Computed values

[r2SCAN] Y3ScS6 (P21/m): u_rms(Y) along a at 298 K = 0.087 Å, root-mean-square displacement of yttrium atoms along b at 298 K = 0.079 Å, 298 K rms displacement ⟨u_c²⟩^(1/2) of yttrium atoms = 0.088 Å, u_rms(Sc) along a at 298 K = 0.083 Å, root-mean-square displacement of scandium atoms along b at 298 K = 0.091 Å, 298 K rms displacement ⟨u_c²⟩^(1/2) of scandium atoms = 0.089 Å
[r2SCAN] LuCrO4Cl (C2/m): magnitude of e²qQ/h at the Cr site = 12.5 MHz, highest NQR transition frequency for Cr = 6.49 MHz, electric field gradient (EFG) V_zz at chlorine nuclei = 5.15 ×10²¹ V/m², electric field gradient asymmetry η at the chlorine nucleus = 0.43, magnitude of e²qQ/h at the Cl site = 10.2 MHz, highest NQR transition frequency for Cl = 5.24 MHz
[r2SCAN+rVV10 shifted to the HSE06 gap] Rb4Na2BiSb (P-6m2): refractive index at 589 nm (E ⊥ c) = 3.20, n_c(589 nm) = 3.27
[r2SCAN+U] TlCrPuO6 (P-31c): volume = 12.8 Å³/atom
[r2SCAN] ScPt2In (Cmcm): D(E_F) with spin-orbit interaction = 0.48 per eV per atom
[MACE-MPA-0 (machine-learned potential)] RbCrVCl6 (P312): volume = 29.3 Å³/atom
[r2SCAN+rVV10] Ba2Sb2O2Se3 (C2/m): theoretical min. direct gap = 1.17 eV, theoretical energy gap including spin-orbit interaction = 1.11 eV
[PBEsol+DMFT] Sc2Cr2CSi2 (C2/m), pressure: 16 GPa: highest long-lived on-site d-electron moment in the paramagnetic (PM) phase = 0.131 Bohr magnetons, instantaneous d-shell moment (maximum over sites) = 1.859 Bohr magnetons, mass enhancement m*/m = 1.139
[PBEsol] Li2Ga2O3Te (C2) (remark: without LO-TO splitting): highest phonon wavenumber at q = 0 (without LO–TO splitting) = 665 cm⁻¹
[r2SCAN] La2Au3Al (Pmm2): unscreened Drude plasma energy = 3.59 eV, lowest of the three principal unscreened plasma energies = 3.02 eV, energy of the lowest-lying plasmon = 11.90 eV, plasmonic figure of merit −ε′/ε″ at 633 nm = 0.57, solar energy absorption of an opaque layer = 38 %, T_vis of a 10 nm film = 39 %
[r2SCAN] Y2CoGa2 (C2/m) (remark: metallic, and in good metals electrons carry most of the heat): B/G = 1.69, longitudinal sound velocity v_L = 4.71 km/s, transverse acoustic velocity = 2.71 km/s, mean sound velocity v_m = 3.01 km/s, T_Debye = 326 K, glass limit of κ_lat = 0.75 W/(m·K)
[r2SCAN with HSE06 band edges] Li4UO5 (I4/m), U-site Co: unpaired electron number in the q = +1 state = 4, unpaired electron number in the q = -1 state = 4, unpaired electron number in the q = -2 state = 3, unpaired electron number in the q = -3 state = 2